DFT (r2SCAN) run on orthorhombic SrTe2F11 (Ibam) finished: energy above the hull (EAH) = 92 meV/atom, cohesive energy (E_coh) = 3.72 eV/atom, crystal density = 3.78 g/cc, spin-orbit-corrected formation energy per atom = -2.568 eV/atom
r²SCAN+rVV10 run on SrCu2GeSe4 (Pmn21) finished: energy above the hull (EAH) = 80 meV/atom, cohesive energy (E_coh) = 3.87 eV/atom, crystal density = 5.16 g/cc; vs lab value: SrCu2GeSe4 (orthorhombic, Ama2): density = 5.279 g/cm³ (single crystal, from X-ray cell)
r²SCAN+U+rVV10 run on trigonal KNiIrCl6 (P312) finished: energy above the hull (EAH) = 22 meV/atom, crystal density = 3.69 g/cc, spin-orbit-corrected formation energy per atom = -1.143 eV/atom
r²SCAN+rVV10 run on orthorhombic K2HfSe3 (Cmcm) finished: energy above the hull (EAH) = 27 meV/atom, cohesive energy (E_coh) = 4.32 eV/atom, crystal density = 4.35 g/cc, spin-orbit-corrected formation energy per atom = -1.542 eV/atom
DFT (r2SCAN) run on triclinic CuGe12Si16P3 (P1) finished: energy above the hull (EAH) = 70 meV/atom, cohesive energy (E_coh) = 4.21 eV/atom, crystal density = 3.71 g/cc
DFT (r2SCAN) run on orthorhombic TiO2 (Pnma) finished: energy above the hull (EAH) = 67 meV/atom, cohesive energy (E_coh) = 6.71 eV/atom, crystal density = 2.70 g/cc; vs lab value: TiO2 (rutile, P42/mnm): density = 4.2 g/cm³; TiO2 (tetragonal): cohesive energy = 1905 kJ/mol (atomization energy at 0 K)
DFT (r2SCAN) run on tetragonal Rb4CuHg3F12 (I4/mmm) finished: energy above the hull (EAH) = 18 meV/atom, cohesive energy (E_coh) = 3.15 eV/atom, crystal density = 5.80 g/cc, spin-orbit-corrected formation energy per atom = -2.200 eV/atom
DFT (r2SCAN) run on Ruddlesden–Popper K3Cd2F7 (I4/mmm) finished: energy above the hull (EAH) = 21 meV/atom, cohesive energy (E_coh) = 3.63 eV/atom, crystal density = 3.75 g/cc
DFT (r2SCAN) run on orthorhombic SrZrO3 (Pnma) finished: energy above the hull (EAH) = 0.0 meV/atom, cohesive energy (E_coh) = 6.79 eV/atom, crystal density = 5.42 g/cc; vs lab value: density = 5.48 g/cm³
r²SCAN+U run on Co(VO)2(PO4)2 (P21/c) finished: energy above the hull (EAH) = 0.0 meV/atom, crystal density = 3.72 g/cc
r²SCAN+rVV10 run on orthorhombic CCl3F (Pbca) finished: energy above the hull (EAH) = 20 meV/atom, cohesive energy (E_coh) = 3.23 eV/atom, crystal density = 2.15 g/cc
r²SCAN+rVV10 run on monoclinic C10H12I4N2Pb (P21/c) finished: energy above the hull (EAH) = 130 meV/atom, cohesive energy (E_coh) = 4.46 eV/atom, crystal density = 3.37 g/cc, spin-orbit-corrected formation energy per atom = -0.186 eV/atom
r²SCAN+rVV10 run on rhombohedral K2BiInI6 (R3) finished: energy above the hull (EAH) = 54 meV/atom, cohesive energy (E_coh) = 2.53 eV/atom, crystal density = 4.24 g/cc, spin-orbit-corrected formation energy per atom = -0.917 eV/atom
r²SCAN+U run on CrHfF6 (I4/mmm) finished: energy above the hull (EAH) = 34 meV/atom, crystal density = 4.14 g/cc, spin-orbit-corrected formation energy per atom = -3.536 eV/atom
r²SCAN+rVV10 run on monoclinic C4H16CoN11O3 (C2/c) finished: energy above the hull (EAH) = 275 meV/atom, cohesive energy (E_coh) = 4.03 eV/atom, crystal density = 1.88 g/cc
DFT (r2SCAN) run on monoclinic K3YAc2O6 (C2/m) finished: energy above the hull (EAH) = 18 meV/atom, cohesive energy (E_coh) = 5.40 eV/atom, crystal density = 5.59 g/cc, spin-orbit-corrected formation energy per atom = -2.837 eV/atom
DFT (r2SCAN) run on monoclinic ScTaO4 (C2/c) finished: energy above the hull (EAH) = 52 meV/atom, cohesive energy (E_coh) = 7.32 eV/atom, crystal density = 7.29 g/cc, spin-orbit-corrected formation energy per atom = -3.427 eV/atom
r²SCAN+U run on trigonal La3CoGa2O9 (P-3m1) finished: energy above the hull (EAH) = 26 meV/atom, crystal density = 7.38 g/cc
r²SCAN+rVV10 run on monoclinic BaSn2GeBr8 (P2/m) finished: energy above the hull (EAH) = 81 meV/atom, cohesive energy (E_coh) = 3.20 eV/atom, crystal density = 4.31 g/cc, spin-orbit-corrected formation energy per atom = -1.108 eV/atom
r²SCAN+rVV10 run on tetragonal K2GaCl4F (P4/mmm) finished: energy above the hull (EAH) = 10 meV/atom, cohesive energy (E_coh) = 3.52 eV/atom, crystal density = 2.61 g/cc
r²SCAN+rVV10 run on triclinic C4H4BrCu3N6 (P-1) finished: energy above the hull (EAH) = 212 meV/atom, cohesive energy (E_coh) = 4.60 eV/atom, crystal density = 3.19 g/cc
DFT (r2SCAN) run on tetragonal Zr4O5N2 (I4cm) finished: energy above the hull (EAH) = 1 meV/atom, cohesive energy (E_coh) = 7.36 eV/atom, crystal density = 5.97 g/cc
r²SCAN+rVV10 run on K3Ac2PuS6 (C2/m) finished: energy above the hull (EAH) = 9 meV/atom, cohesive energy (E_coh) = 4.83 eV/atom, crystal density = 4.74 g/cc, spin-orbit-corrected formation energy per atom = -2.102 eV/atom
r²SCAN+rVV10 run on triclinic C13H18N4S (P-1) finished: energy above the hull (EAH) = 190 meV/atom, cohesive energy (E_coh) = 4.61 eV/atom, crystal density = 1.34 g/cc
DFT (r2SCAN) run on rhombohedral K2YNb6Cl18 (R-3) finished: energy above the hull (EAH) = 10 meV/atom, cohesive energy (E_coh) = 4.32 eV/atom, crystal density = 3.49 g/cc
r²SCAN+U run on tetragonal Tl2ZnNiF6 (P4/mmm) finished: energy above the hull (EAH) = 1 meV/atom, crystal density = 7.77 g/cc, spin-orbit-corrected formation energy per atom = -2.227 eV/atom
DFT (r2SCAN) run on cubic MgZrRhAl (F-43m) finished: energy above the hull (EAH) = 53 meV/atom, cohesive energy (E_coh) = 4.74 eV/atom, crystal density = 6.13 g/cc
DFT (r2SCAN) run on tetragonal AgAlO2 (I-42d) finished: energy above the hull (EAH) = 84 meV/atom, cohesive energy (E_coh) = 5.13 eV/atom, crystal density = 5.48 g/cc
r²SCAN+U run on MnHfTaO6 (P42nm) finished: energy above the hull (EAH) = 39 meV/atom, crystal density = 8.07 g/cc, spin-orbit-corrected formation energy per atom = -3.067 eV/atom
r²SCAN+U run on Cu2PaF8 (Fmm2) finished: energy above the hull (EAH) = 32 meV/atom, crystal density = 5.96 g/cc, spin-orbit-corrected formation energy per atom = -2.953 eV/atom
DFT (r2SCAN) run on monoclinic Sr7Ir4O15 (P21) finished: energy above the hull (EAH) = 0.0 meV/atom, cohesive energy (E_coh) = 5.35 eV/atom, crystal density = 7.45 g/cc, spin-orbit-corrected formation energy per atom = -2.149 eV/atom
r²SCAN+rVV10 run on NbI5 (P-1) finished: energy above the hull (EAH) = 0.0 meV/atom, cohesive energy (E_coh) = 2.87 eV/atom, crystal density = 5.23 g/cc, spin-orbit-corrected formation energy per atom = -0.518 eV/atom; vs lab value: NbI5 (monoclinic, P21/c): density = 5.29 g/cm³ (calculated from X-ray cell); NbI5 (phase not stated): formation enthalpy = -268.6 kJ/mol (298 K)